{"formula": "tetragonal Y4CuAg", "sg": "P4/mmm", "xc": "r²SCAN", "per-atom electron population of the occupied Y(4d) states": 2.1, "normalized first moment of the occupied Y 4d projected density of states about E_F [eV]": -1.38, "per-atom electron population of the occupied Cu(3d) states": 9.7, "normalized first moment of the occupied Cu 3d projected density of states about E_F [eV]": -3.16, "per-atom electron population of the occupied Ag(4d) states": 9.7, "normalized first moment of the occupied Ag 4d projected density of states about E_F [eV]": -5.30}
{"formula": "orthorhombic Rh2IrPt2", "sg": "Immm", "xc": "r²SCAN", "per-atom electron population of the occupied Rh(4d) states": 8.2, "normalized first moment of the occupied Rh 4d projected density of states about E_F [eV]": -3.10, "per-atom electron population of the occupied Ir(5d) states": 7.8, "normalized first moment of the occupied Ir 5d projected density of states about E_F [eV]": -3.71, "per-atom electron population of the occupied Pt(5d) states": 8.9, "normalized first moment of the occupied Pt 5d projected density of states about E_F [eV]": -3.76}
{"formula": "trigonal La2Bi4O9", "sg": "P-3c1", "xc": "r²SCAN", "per-atom electron population of the occupied Bi(6p) states": 1.4, "occupied Bi 6p band center relative to the valence band maximum [eV]": -4.08, "per-atom electron population of the occupied O(2p) states": 4.9, "occupied O 2p band center relative to the valence band maximum [eV]": -2.81}
{"formula": "monoclinic Y2Cr4Ge3C3", "sg": "C2/c", "xc": "r²SCAN", "per-atom electron population of the occupied Y(4d) states": 2.1, "per-atom electron population of the occupied Cr(3d) states": 5.0, "normalized first moment of the occupied Cr 3d projected density of states about E_F [eV]": -2.55, "per-atom electron population of the occupied Ge(4s) states": 1.4, "normalized first moment of the occupied Ge 4s projected density of states about E_F [eV]": -9.07, "per-atom electron population of the occupied Ge(4p) states": 2.9}
{"formula": "tetragonal ScNiRh4In2", "sg": "P4/mmm", "xc": "r²SCAN", "per-atom electron population of the occupied In(5s) states": 1.1, "normalized first moment of the occupied In 5s projected density of states about E_F [eV]": -6.49, "per-atom electron population of the occupied In(5p) states": 2.2, "normalized first moment of the occupied In 5p projected density of states about E_F [eV]": -3.49}
{"formula": "monoclinic NbNi2TeSe2", "sg": "P2_1/m", "xc": "r²SCAN+rVV10", "per-atom electron population of the occupied Ni(3d) states": 8.9, "normalized first moment of the occupied Ni 3d projected density of states about E_F [eV]": -1.90, "per-atom electron population of the occupied Nb(4d) states": 4.2, "normalized first moment of the occupied Nb 4d projected density of states about E_F [eV]": -3.07, "per-atom electron population of the occupied Te(5s) states": 1.8, "normalized first moment of the occupied Te 5s projected density of states about E_F [eV]": -11.62}
{"formula": "cubic SrCaFeNbO6", "sg": "F-43m", "xc": "r²SCAN+U", "per-atom electron population of the occupied Fe(3d) states": 5.6, "occupied Fe 3d band center relative to the valence band maximum [eV]": -5.40, "per-atom electron population of the occupied Nb(4d) states": 2.6, "occupied Nb 4d band center relative to the valence band maximum [eV]": -3.95, "per-atom electron population of the occupied O(2p) states": 5.1, "occupied O 2p band center relative to the valence band maximum [eV]": -2.36}
{"formula": "orthorhombic CeNiSn2", "sg": "Cmcm", "xc": "r²SCAN", "per-atom electron population of the occupied Sn(5s) states": 1.4, "normalized first moment of the occupied Sn 5s projected density of states about E_F [eV]": -7.83, "per-atom electron population of the occupied Sn(5p) states": 2.8, "normalized first moment of the occupied Sn 5p projected density of states about E_F [eV]": -2.97}
{"formula": "hexagonal Lu2Co17", "sg": "P6_3/mmc", "xc": "r²SCAN", "per-atom electron population of the occupied Lu(5d) states": 2.5, "normalized first moment of the occupied Lu 5d projected density of states about E_F [eV]": -3.01, "per-atom electron population of the occupied Lu(4f) states": 14, "normalized first moment of the occupied Lu 4f projected density of states about E_F [eV]": -4.53, "per-atom electron population of the occupied Co(3d) states": 7.8, "normalized first moment of the occupied Co 3d projected density of states about E_F [eV]": -2.92}
{"formula": "orthorhombic CrSnO(BO3)", "sg": "Pnma", "xc": "r²SCAN+U", "per-atom electron population of the occupied B(2p) states": 1.1, "occupied B 2p band center relative to the valence band maximum [eV]": -6.16, "per-atom electron population of the occupied O(2p) states": 5.0, "occupied O 2p band center relative to the valence band maximum [eV]": -4.58}
{"formula": "orthorhombic CsCaCrF6", "sg": "Imma", "xc": "r²SCAN+U", "per-atom electron population of the occupied Cs(5p) states": 6.0, "occupied Cs 5p band center relative to the valence band maximum [eV]": -6.36, "per-atom electron population of the occupied Cr(3d) states": 3.8, "occupied Cr 3d band center relative to the valence band maximum [eV]": -2.08, "per-atom electron population of the occupied F(2p) states": 5.7, "occupied F 2p band center relative to the valence band maximum [eV]": -3.28}
{"formula": "monoclinic MnV5O12", "sg": "C2", "xc": "r²SCAN+U", "per-atom electron population of the occupied Mn(3d) states": 5.1, "occupied Mn 3d band center relative to the valence band maximum [eV]": -3.71, "per-atom electron population of the occupied V(3d) states": 3.0, "occupied V 3d band center relative to the valence band maximum [eV]": -5.00, "per-atom electron population of the occupied O(2p) states": 4.8, "occupied O 2p band center relative to the valence band maximum [eV]": -4.96}
{"formula": "trigonal Ni2Se3", "sg": "P-31c", "xc": "r²SCAN", "per-atom electron population of the occupied Ni(3d) states": 8.6, "normalized first moment of the occupied Ni 3d projected density of states about E_F [eV]": -2.56, "per-atom electron population of the occupied Se(4p) states": 4.4, "normalized first moment of the occupied Se 4p projected density of states about E_F [eV]": -3.89}
{"formula": "cubic HfPtZn2", "sg": "F-43m", "xc": "r²SCAN", "per-atom electron population of the occupied Hf(5d) states": 3.7, "normalized first moment of the occupied Hf 5d projected density of states about E_F [eV]": -2.63, "per-atom electron population of the occupied Pt(5d) states": 9.0, "normalized first moment of the occupied Pt 5d projected density of states about E_F [eV]": -3.81, "per-atom electron population of the occupied Zn(3d) states": 10, "normalized first moment of the occupied Zn 3d projected density of states about E_F [eV]": -7.52}
{"formula": "monoclinic TaMo2O8", "sg": "Cm", "xc": "r²SCAN+U", "per-atom electron population of the occupied Ta(5d) states": 2.3, "occupied Ta 5d band center relative to the valence band maximum [eV]": -5.20, "per-atom electron population of the occupied Mo(4d) states": 3.4, "occupied Mo 4d band center relative to the valence band maximum [eV]": -5.39, "per-atom electron population of the occupied O(2p) states": 4.8, "occupied O 2p band center relative to the valence band maximum [eV]": -4.00}
{"formula": "rhombohedral RbZn2In2F7", "sg": "R32", "xc": "r²SCAN", "per-atom electron population of the occupied Rb(4p) states": 6.0, "occupied Rb 4p band center relative to the valence band maximum [eV]": -10.64, "per-atom electron population of the occupied Zn(3d) states": 9.9, "occupied Zn 3d band center relative to the valence band maximum [eV]": -6.22, "per-atom electron population of the occupied In(5s) states": 1.6, "occupied In 5s band center relative to the valence band maximum [eV]": -2.57}
{"formula": "usovite-type Ba2CaCuCr2F14", "xc": "r²SCAN+U", "per-atom electron population of the occupied Ba(5p) states": 6.0, "occupied Ba 5p band center relative to the valence band maximum [eV]": -10.44, "per-atom electron population of the occupied Cu(3d) states": 9.1, "occupied Cu 3d band center relative to the valence band maximum [eV]": -3.33, "per-atom electron population of the occupied Cr(3d) states": 3.9, "occupied Cr 3d band center relative to the valence band maximum [eV]": -2.05}
{"formula": "cubic MoFe3", "sg": "Fm-3m", "xc": "r²SCAN", "per-atom electron population of the occupied Mo(4d) states": 5.4, "normalized first moment of the occupied Mo 4d projected density of states about E_F [eV]": -2.88, "per-atom electron population of the occupied Fe(3d) states": 6.7, "normalized first moment of the occupied Fe 3d projected density of states about E_F [eV]": -2.57}
{"formula": "triclinic C14H12N2O4SZn", "sg": "P-1", "xc": "r²SCAN+rVV10", "per-atom electron population of the occupied C(2p) states": 2.8, "occupied C 2p band center relative to the valence band maximum [eV]": -4.75, "per-atom electron population of the occupied O(2p) states": 5.0, "occupied O 2p band center relative to the valence band maximum [eV]": -2.76, "per-atom electron population of the occupied S(3p) states": 1.2, "occupied S 3p band center relative to the valence band maximum [eV]": -5.98}
{"formula": "tetragonal La2PdAu3Ge4", "sg": "P4mm", "xc": "r²SCAN", "per-atom electron population of the occupied Au(5d) states": 9.5, "normalized first moment of the occupied Au 5d projected density of states about E_F [eV]": -5.21, "per-atom electron population of the occupied Ge(4s) states": 1.5, "normalized first moment of the occupied Ge 4s projected density of states about E_F [eV]": -8.74, "per-atom electron population of the occupied Ge(4p) states": 2.9, "normalized first moment of the occupied Ge 4p projected density of states about E_F [eV]": -3.35}
{"formula": "monoclinic USnS4", "sg": "C2/m", "xc": "r²SCAN+rVV10", "per-atom electron population of the occupied S(3p) states": 4.3, "occupied S 3p band center relative to the valence band maximum [eV]": -2.62}
{"formula": "orthorhombic Y2IrPtIn4", "sg": "Amm2", "xc": "r²SCAN", "per-atom electron population of the occupied Y(4d) states": 2.0, "normalized first moment of the occupied Y 4d projected density of states about E_F [eV]": -2.49, "per-atom electron population of the occupied Ir(5d) states": 8.1, "normalized first moment of the occupied Ir 5d projected density of states about E_F [eV]": -2.39, "per-atom electron population of the occupied Pt(5d) states": 9.0, "normalized first moment of the occupied Pt 5d projected density of states about E_F [eV]": -3.52}
{"formula": "Sr2GaSbO6", "sg": "I4/m", "xc": "r²SCAN", "per-atom electron population of the occupied Ga(4s) states": 0.5, "occupied Ga 4s band center relative to the valence band maximum [eV]": -6.49, "per-atom electron population of the occupied Ga(4p) states": 0.8, "occupied Ga 4p band center relative to the valence band maximum [eV]": -4.03, "per-atom electron population of the occupied Sb(5s) states": 0.7, "occupied Sb 5s band center relative to the valence band maximum [eV]": -8.06}
{"formula": "monoclinic Na2TbTmSe4", "sg": "P2/m", "xc": "r²SCAN+rVV10", "per-atom electron population of the occupied Tb(5d) states": 1.8, "per-atom electron population of the occupied Tm(5d) states": 1.8, "per-atom electron population of the occupied Se(4p) states": 4.9, "occupied Se 4p band center relative to the valence band maximum [eV]": -1.75}
{"formula": "RbNa2Mn3(P2O7)2Cl", "sg": "C2/c", "xc": "r²SCAN+U", "per-atom electron population of the occupied O(2p) states": 5.1, "occupied O 2p band center relative to the valence band maximum [eV]": -3.99, "per-atom electron population of the occupied Cl(3p) states": 5.7, "occupied Cl 3p band center relative to the valence band maximum [eV]": -2.85}
{"formula": "BaAgPuTe3", "sg": "Cmcm", "xc": "r²SCAN+rVV10", "per-atom electron population of the occupied Ag(4d) states": 9.9, "occupied Ag 4d band center relative to the valence band maximum [eV]": -4.74, "per-atom electron population of the occupied Ba(5p) states": 6.0, "occupied Ba 5p band center relative to the valence band maximum [eV]": -13.94, "per-atom electron population of the occupied Pu(6d) states": 2.2, "per-atom electron population of the occupied Pu(5f) states": 5.4}
{"formula": "Ti2VCo3", "sg": "P-3m1", "xc": "r²SCAN", "per-atom electron population of the occupied Ti(3d) states": 2.9, "normalized first moment of the occupied Ti 3d projected density of states about E_F [eV]": -2.31, "per-atom electron population of the occupied V(3d) states": 4.0, "normalized first moment of the occupied V 3d projected density of states about E_F [eV]": -1.70, "per-atom electron population of the occupied Co(3d) states": 7.8, "normalized first moment of the occupied Co 3d projected density of states about E_F [eV]": -2.46}
{"formula": "tetragonal Hf3FeRu4", "sg": "P4/mmm", "xc": "r²SCAN", "per-atom electron population of the occupied Hf(5d) states": 2.9, "normalized first moment of the occupied Hf 5d projected density of states about E_F [eV]": -2.79, "per-atom electron population of the occupied Fe(3d) states": 6.4, "normalized first moment of the occupied Fe 3d projected density of states about E_F [eV]": -3.68, "per-atom electron population of the occupied Ru(4d) states": 7.4, "normalized first moment of the occupied Ru 4d projected density of states about E_F [eV]": -2.48}
{"formula": "C6H8FeKN3O10", "sg": "P2/c", "xc": "r²SCAN+U+rVV10", "per-atom electron population of the occupied K(3p) states": 6.0, "occupied K 3p band center relative to the valence band maximum [eV]": -12.38, "per-atom electron population of the occupied Fe(3d) states": 6.1, "occupied Fe 3d band center relative to the valence band maximum [eV]": -3.61, "per-atom electron population of the occupied C(2p) states": 1.9, "occupied C 2p band center relative to the valence band maximum [eV]": -7.19}
{"formula": "tetragonal TaCuSn2", "sg": "P4/nmm", "xc": "r²SCAN", "per-atom electron population of the occupied Ta(5d) states": 4.4, "normalized first moment of the occupied Ta 5d projected density of states about E_F [eV]": -2.49, "per-atom electron population of the occupied Cu(3d) states": 9.7, "normalized first moment of the occupied Cu 3d projected density of states about E_F [eV]": -3.70, "per-atom electron population of the occupied Sn(5s) states": 1.3, "normalized first moment of the occupied Sn 5s projected density of states about E_F [eV]": -8.49}
{"formula": "trigonal RaCd2Sb2", "sg": "P-3m1", "xc": "r²SCAN+rVV10", "per-atom electron population of the occupied Cd(4d) states": 10, "occupied Cd 4d band center relative to the valence band maximum [eV]": -8.97, "per-atom electron population of the occupied Sb(5s) states": 1.8, "occupied Sb 5s band center relative to the valence band maximum [eV]": -9.05, "per-atom electron population of the occupied Sb(5p) states": 4.7, "occupied Sb 5p band center relative to the valence band maximum [eV]": -2.09}
{"formula": "monoclinic Tc2O5F4", "sg": "P2_1/c", "xc": "r²SCAN+rVV10", "per-atom electron population of the occupied Tc(4d) states": 4.1, "occupied Tc 4d band center relative to the valence band maximum [eV]": -4.71, "per-atom electron population of the occupied O(2p) states": 4.4, "occupied O 2p band center relative to the valence band maximum [eV]": -2.10, "per-atom electron population of the occupied F(2p) states": 5.5, "occupied F 2p band center relative to the valence band maximum [eV]": -3.18}